Simulation summary

Task: estimate the DFT (PBEsol) result for tetragonal Ni5SbTe2 in I4/mmm.
Answer: magnetic moment 0.00 μB per atom

Q: What does Meep, on r2SCAN+rVV10 with the gap of HSE06 give for half-Heusler PtSbSc?
A: The wire-grid extinction ratio at 193 nm is 25.1 dB and the wire-grid transmittance at 193 nm is 32 %.

Task: estimate the r2SCAN meta-GGA result for NiPt8Au2 in C2/m.
Answer: site moments (Ni) 1.24 μB

Task: estimate the r2SCAN+U result for monoclinic CrLi2O4V in C2/m.
Answer: formation energy -2.44 eV per atom

Task: estimate the r2SCAN+rVV10 result for monoclinic CrCsP2SSe6 in C2.
Answer: electron density of states mass 2.5 m_e, effective density of conduction states at 300 K 1e+20 per cm³, distance to the next conduction band of its spin 0.03 eV, hole mass 3.2 m_e, hole density of states mass 3.8 m_e and effective density of valence states at 300 K 1.8e+20 per cm³

Q: What does r2SCAN meta-GGA give for orthorhombic Ca3LaPt2 in Pmc21?
A: The unscreened plasma energy of free electrons is 2.08 eV, the least unscreened plasma energy over polarisations is 1.87 eV, the lowest plasmon is 10.45 eV, the plasmonic quality −ε1/ε2 at 633 nm is 0.65, the sunlight absorbed by an opaque piece is 43 % and the daylight through a 10 nm film is 44 %.

Task: estimate the r2SCAN+rVV10 and r2SCAN result for MgCdTe2 in Cm.
Answer: strongest Raman line 58 cm-1, strongest Raman line percent of area 39, strongest Raman line efficiency 180 ×10⁻⁹ per cm per sr, total Raman efficiency 460 ×10⁻⁹ per cm per sr and mean electronic permittivity 6.04

Q: What does r2SCAN meta-GGA give for trigonal Ba2O3Zn in P-3m1?
A: The hole mass (harmonic mean over directions) is 0.985 m_e.

Q: What does r2SCAN meta-GGA give for orthorhombic GaPdSr in Pbcm?
A: The states at the Fermi level is 0.37 per eV per atom.

Q: What does HSE06 with spin–orbit coupling give for positive charge carriers (holes) in monoclinic Cu2Ga2S3Te in C2?
A: The highest power factor over relaxation time (300 K) is 16 ×10¹⁰ W/(m K² s), the highest power factor over relaxation time (600 K) is 46 ×10¹⁰ W/(m K² s) and the highest power factor over relaxation time (900 K) is 68 ×10¹⁰ W/(m K² s).

Task: estimate the r2SCAN meta-GGA result for Pd migration by the interstitial mechanism in Si3N4 (β-phase, charge 0) (remark: this method missed its lab check).
Answer: migration barrier (along [0 0 1]) 0.27 eV

Q: What does r2SCAN+rVV10 give for monoclinic C16H8Ag2F6N2O4 in C2/c?
A: The elastic constant (C46) is -2.1 GPa.

Task: estimate the r2SCAN with spin–orbit coupling result for positive charge carriers (holes) in monoclinic La3NOSe2 in C2/m.
Answer: Seebeck coefficient at 300 K (doping 1e+18 per cm³) 628 μV/K, Seebeck coefficient at 300 K (doping 1e+19 per cm³) 430 μV/K, Seebeck coefficient at 300 K (doping 1e+20 per cm³) 238 μV/K and Seebeck coefficient at 300 K (doping 1e+21 per cm³) 78 μV/K

Task: estimate the r2SCAN+U+rVV10 shifted to the HSE06 gap result for orthorhombic Br2O2ScV in Pmm2.
Answer: refractive index at 589 nm (along a) 2.14, refractive index at 589 nm (along b) 1.95 and refractive index at 589 nm (along c) 2.04

Task: estimate the r2SCAN+rVV10 result for La8Bi5Se in I-4.
Answer: volume 32.8 Å³ per atom

Task: estimate the r2SCAN meta-GGA result for triclinic LaN3O3SrTa2 in P1 (remark: signs depend on the cell's orientation).
Answer: Pockels coefficient (r53) -1.59 pm/V, Pockels coefficient (r52) 1.40 pm/V, Pockels coefficient (r21) 1.21 pm/V, Pockels coefficient (r11) -0.90 pm/V, Pockels coefficient (r63) 0.83 pm/V and Pockels coefficient (r43) 0.06 pm/V